compound  space group  case  theory  result
zinc-blende Si0.5Ge0.5  -  Sb-on-Si substitution next to a Sb-on-Si substitution, ordered alloy structure  HSE06  E_bind (p-type limit, E_F = E_v, energy released on pairing) -0.32 eV; E_bind (E_F = E_v + E_g/2, energy released on pairing) -0.32 eV; E_bind (n-type limit, E_F = E_c, energy released on pairing) -0.32 eV; E_bind (neutral pair from neutral constituents, energy released on pairing) -0.32 eV
gamma-Y2Si2O7  -  Zr-on-Y substitution  r2SCAN with HSE06 band edges  luminescence band width at 300 K for capture of a hole by the defect with charge 0 0.72 eV
In2GeSe  I-42d  Sn on In's site  r2SCAN+rVV10 with HSE06 band edges  ε(+1/0) − E_v 0.48 eV; E_c − ε(+1/0) 0.00 eV
La2PtCu3As4  P-4m2  -  r2SCAN  N(E_F) 0.29 per eV per atom
ordered RbIn0.5Al0.5S2  P2/m  -  PBEsol  bulk modulus B 52 GPa
GdAu2Zn3  P6/mmm  -  r2SCAN  optical dielectric constant (real part, 633 nm) -8.0; imaginary part of the relative permittivity at 633 nm 12
AgScV2O7  C2  -  r2SCAN  largest squared electromechanical coupling factor for thickness-shear vibration 4.6 %; highest e_31,f under substrate clamping 0.60 C/m²; maximum energy harvesting figure of merit 2.5 GPa
K2SBr6  Fm-3m  -  r2SCAN+SOC  valence-band split-off energy 0.28 eV; energy separation of the spin-split valence bands 0.00 meV; linear spin-splitting coefficient for holes 0.00 eV Å; energy separation of the spin-split conduction bands 0.00 meV; coefficient α of the linear-in-k spin splitting in the conduction band 0.00 eV Å